Computed values

crystal, space group, theory, remark, ω_max(Γ) [cm-1]
SnSi6C, "P-42m, No. 111", GFN1-xTB (tight binding), without LO-TO splitting, 472